According to HSE06, a H–F defect pair (H$_{i}$–F$_{i}$) in InGaZnO$_{4}$ [P2/m] (ordered alloy) (remark: F_i can rearrange into a lower defect) has a pairing energy (positive means attraction) for E$_{F}$ at midgap of 0.76 eV, a pairing energy (positive means attraction) for E$_{F}$ at the CBM of 0.76 eV and a pairing energy (positive means attraction) for neutral defects of 2.84 eV.